DFT results

scandium borate (P2₁); HSE06; computed energy band gap: 5.97 eV